{"formula": "Ba₂O₇Si₂Zn", "sg": "C2/c", "case": "P substituting for Si, defect formation energy minimized over growth conditions", "xc": "r2SCAN with HSE06 band edges", "ΔHf (EF = E_VBM + Eg/2) [eV]": 0.09}
{"formula": "AgLaNi₄", "sg": "F4̄3m", "xc": "r2SCAN", "electronic DOS in a window of about ±0.2 eV centered on the Fermi energy [states/eV per atom]": 1.079, "modulus of rigidity (Hill average) [GPa]": 49.11, "E_Hill [GPa]": 131.2, "elastic stiffness constant C11 [GPa]": 188.4, "elastic stiffness constant C12 [GPa]": 104.8, "elastic stiffness constant C44 [GPa]": 54.70}
{"formula": "Ruddlesden-Popper Sr2HfO4", "sg": "I4/mmm", "case": "O vacancy, site 4e at 0 0 0.16", "xc": "r2SCAN with HSE06 band edges", "remark": "further charges may be stable; The perfect crystal gains by a distortion that a defect or a carrier set off in another calculation, so it is probably unstable at 0 K, and these numbers are for the undistorted form", "PL band width W(300 K) for hole capture by the +1 state [eV]": 0.60}
{"formula": "Cu₂HfPd₅", "sg": "I4/mmm", "xc": "r2SCAN", "incompressibility [GPa]": 183}
{"formula": "Sc3Ga2Ge3", "sg": "Cmcm", "xc": "r2SCAN", "volume per atom [Å³/atom]": 18.3}
{"formula": "AlLaTe₃", "sg": "Pnma", "xc": "r2SCAN+rVV10", "lanthanum electric field gradient (Vzz) [×10²¹ V/m²]": -4.55, "asymmetry parameter η of the La EFG tensor": 0.46, "modulus of the lanthanum nuclear quadrupole coupling e²Qq/h [MHz]": 22.7, "highest ν_NQR(La) [MHz]": 4.75, "aluminum electric field gradient (Vzz) [×10²¹ V/m²]": 2.11, "asymmetry parameter η of the Al EFG tensor": 0.23}
{"formula": "Ag2MgTiSe4", "sg": "I-4", "case": "holes", "xc": "r2SCAN + spin-orbit coupling", "remark": "The undoped crystal's own electrons and holes change the coefficient by 10 μV/K or more up to 10¹⁸ per cm³ at 900 K, and the second set's often at heavier doping and lower temperature too. Those values hang on the gap, and on giving electrons and holes the same relaxation time. r2SCAN usually makes a gap too narrow. HSE06 gives these bands a gap of 2.02 eV", "Seebeck coefficient at 900 K and a carrier concentration of 1e+18 cm⁻³ [μV K⁻¹]": 732, "Seebeck coefficient at 900 K and a carrier concentration of 1e+19 cm⁻³ [μV K⁻¹]": 568, "Seebeck coefficient at 900 K and a carrier concentration of 1e+20 cm⁻³ [μV K⁻¹]": 371, "Seebeck coefficient at 900 K and a carrier concentration of 1e+21 cm⁻³ [μV K⁻¹]": 180}
{"formula": "TlMnIBr2", "sg": "P21/m", "xc": "r2SCAN+U+rVV10", "iodine electric field gradient (Vzz) [×10²¹ V/m²]": 20.2, "asymmetry parameter η of the I EFG tensor": 0.43, "modulus of the iodine nuclear quadrupole coupling e²Qq/h [MHz]": 335, "highest ν_NQR(I) [MHz]": 97.3}
{"formula": "MoNb₃Ru₂", "sg": "P4/mmm", "xc": "r2SCAN", "elastic stiffness constant C44 [GPa]": 77.24, "Poisson's ratio (Voigt–Reuss–Hill average)": 0.349, "polycrystalline longitudinal elastic wave velocity vl [km s⁻¹]": 5.930, "aggregate shear-wave velocity VS [km s⁻¹]": 2.854, "ΘD (elastic) [K]": 378.3}
{"formula": "NiPtRu₄", "sg": "Cm", "case": "ordered Cm structure with 50% unlike-atom pairs", "xc": "MACE-MPA-0 (machine-learned potential)", "incompressibility [GPa]": 306}
{"formula": "IrNb₅", "sg": "Cmmm", "xc": "PET-OMat-S (machine-learned potential)", "modulus of rigidity (Hill average) [GPa]": 68.53, "E_Hill [GPa]": 184.6, "Poisson's ratio (Voigt–Reuss–Hill average)": 0.346, "polycrystalline longitudinal elastic wave velocity vl [km s⁻¹]": 5.305, "aggregate shear-wave velocity VS [km s⁻¹]": 2.572, "ΘD (elastic) [K]": 331.2}
{"formula": "Hf3ZrO8", "sg": "P-1", "xc": "r2SCAN + spin-orbit coupling", "valence-band spin splitting Δv [meV]": 0.00, "valence-band spin-splitting constant [eV Å]": 0.00, "energy separation of the spin-split conduction bands [meV]": 0.00, "linear spin-splitting coefficient of the conduction band [eV Å]": 0.00}